compound & space group & case & theory & remark & result \\
\hline
Ti6Co5Cu & Immm, No. 71 & - & DFT-r2SCAN & - & nearest neighbours (Ti–Co) 2.59 Å; nearest neighbours (Ti–Cu) 2.61 Å \\
Pb(111) on top of YVO4(110) & - & - & r2SCAN+rVV10 & this method failed a lab check: a work of adhesion's change between two substrates & work of separation 0.360 J/m²; work of adhesion (at most twice the metal's surface energy) 0.357 J/m²; contact angle 103 degrees \\
Cs2CeBr4Cl2 & C2/m, No. 12 & at a temperature of 300 K & r2SCAN+rVV10 & - & lattice thermal conductivity within one 100 nm grain (a) 0.33 W/(m K); lattice thermal conductivity within one 100 nm grain (b) 0.33 W/(m K); lattice thermal conductivity within one 100 nm grain (c) 0.28 W/(m K) \\
HfPt6Al & P4/mmm & - & DFT-r2SCAN & - & unscreened plasma energy of free electrons 3.55 eV; lowest plasmon 21.39 eV; sunlight absorbed by an opaque piece 44 %; daylight through a 10 nm film 15 %; width of hyperbolic range 0.00 eV; mean interband ε2 from 800 to 2500 nm 22 \\
GeSiAsP & P3m1 & at 600 K & r2SCAN+rVV10 & - & median speed (heat carriers along the best direction) 2.5 km/s; median lifetime (heat carriers along the best direction) 30 ps \\
Hf2CoPt & Cmcm, No. 63 & - & DFT-r2SCAN & - & volume 17.5 Å³/atom \\
Dy2Fe15Co2C & C2/m & - & DFT-r2SCAN & - & shear modulus 75 GPa; Young's modulus 191 GPa \\
ordered Rb0.5K0.5AsO3 & C2/c, No. 15 & - & DFT-r2SCAN & - & energy above hull 6 meV/atom; cohesive energy 4.10 eV/atom; density 3.65 g/cm³ \\
amorphous Nb49La38Ti13 oxide & - & - & r2SCAN with HSE06's shift & a learned potential made the glass & computed Tauc gap 4.527 eV; refractive index at 633 nm 2.108 \\
Ni6ZnGa & P4/mmm & - & DFT-r2SCAN & - & resistivity times mean free path along worst axis 9.88 ×10⁻¹⁶ Ω m²; spin polarisation of current 7 % \\
AgCd2AlO4 & I-42m, No. 121 & - & r2SCAN + SOC & - & valence spin splitting 15 meV; conduction spin splitting 0.00 meV \\
Zr2Ni2GaBi & I-42d, No. 122 & - & r2SCAN + SOC & The undoped crystal's own electrons and holes change the coefficient by 10 μV/K or more up to 10¹⁹ per cm³ at 600 K and up to 10²⁰ at 900 K, and the second set's often at heavier doping and lower temperature too. Those values, of which some even have their sign reversed, hang on the gap, and on giving electrons and holes the same relaxation time. HSE06 gives these bands a gap of 0.60 eV & undoped conductivity over relaxation time (a, 300 K) 2.9e-05 ×10¹⁸ per Ω m s; undoped conductivity over relaxation time (a, 600 K) 0.036 ×10¹⁸ per Ω m s; undoped conductivity over relaxation time (a, 900 K) 0.50 ×10¹⁸ per Ω m s; undoped conductivity over relaxation time (c, 300 K) 2.2e-05 ×10¹⁸ per Ω m s; undoped conductivity over relaxation time (c, 600 K) 0.031 ×10¹⁸ per Ω m s; undoped conductivity over relaxation time (c, 900 K) 0.42 ×10¹⁸ per Ω m s \\
Im-3m Na(100) on P4/mmm MnPt(001) & - & - & r2SCAN+rVV10 & - & work of separation 1.95 J/m²; shortest distance across 2.87 Å; contact potential -2.49 eV \\
CaCrTi(PO4)3 & R3c, No. 161 & - & r2SCAN+U & - & highest phonon frequency 1256 cm-1; highest longitudinal phonon frequency at gamma 1256 cm-1; mean phonon frequency 495 cm-1; Debye temperature of the mean phonon frequency 950 K; widest phonon gap 233 cm-1; zero point energy 92.1 meV/atom \\
InBi & Immm, No. 71 & - & r2SCAN+rVV10 & - & states at the Fermi level per eV per atom of its element (In 5s) 0.14; states at the Fermi level per eV per atom of its element (In 5p) 0.22; states at the Fermi level per eV per atom of its element (Bi 6s) 0.036; states at the Fermi level per eV per atom of its element (Bi 6p) 0.41 \\
Ni3CuSi6 & R-3m, No. 166 & - & DFT-r2SCAN & - & mean Bader charge (Ni) -1.04 e; mean Bader charge (Cu) -0.03 e; mean Bader charge (Si) 0.52 e \\
La3CrTi3O12 & P1 & - & r2SCAN+U & - & formation energy -3.45 eV/atom \\
AgBiCr2O8(112) surface & I-4, No. 82 & outermost layer O, subsurface O, O and O and, on the other side, outermost layer O, subsurface O and O & DFT-r2SCAN & - & mean surface energy 0.33 J/m²; mean tensile surface stress averaged over directions 0.1 N/m \\
Mg2Mo3O8 & P6_3mc, No. 186 & Te-for-Mg substitution (Te_Mg) (4-fold site), substitution level 1/4 & DFT-r2SCAN & doubtful: this method may have relaxed the cell to another structure than the given one & substitution energy 8.53 eV \\
Ba3RuCu2O9 & P-3m1, No. 164 & neutral O monovacancy (V_O) (next to 1 Cu and 1 Ru), supercell size: 30 atoms, reference: pure elements & r2SCAN+rVV10 & doubtful: the cells may be in different spin or electronic states, so their differences needn't come from the stated change & formation energy 1.16 eV \\
BiRhSe & Pbca, No. 61 & temperature: 600, bands: hse06, carriers: electrons, doping: 19 & AMSET without the carriers' screening of phonons (r2SCAN's bands fitted to HSE06's, with spin-orbit coupling) & - & mobility of electrons at 600 K by AMSET 179 cm²/(V s); mobility of electrons at 600 K by AMSET along the second-best axis 179 cm²/(V s); share of polar phonons in the pure crystal's scattering of electrons at 600 K 91 %; rate at which polar phonons scatter electrons in the pure crystal at 600 K 21.2 per ps; mobility with 10¹⁹ electrons per cm³ at 600 K by AMSET 142 cm²/(V s); conductivity with 10¹⁹ electrons per cm³ at 600 K by AMSET 228 S/cm \\
KYF4 & P3_1, No. 144 & - & r2SCAN shifted to the HSE06 gap & - & refractive index at 589 nm (across c) 1.45; refractive index at 589 nm (along c) 1.44 \\
Y2MnRu3 & R-3m, No. 166 & - & DFT-r2SCAN & - & resistivity times mean free path along worst axis 34.7 ×10⁻¹⁶ Ω m²; spin polarisation of current 18 % \\
amorphous Si38Ge31Se31 & - & - & r2SCAN+rVV10 & a learned potential made the glass; this method failed its lab check; its conductivities tend to be low & Allen-Feldman thermal conductivity (600 K) 0.270 W/(m K) \\